Calculated properties

[HSE06] orthorhombic Co2ScZr (Cmmm): unit cell volume = 133.9 Å³, number of atoms in the cell = 8, volume per atom = 16.74 Å³
[r2SCAN+U] monoclinic CrF7Ru (P21): unit cell volume (Z = 2) = 229.9 Å³, volume per atom = 12.77 Å³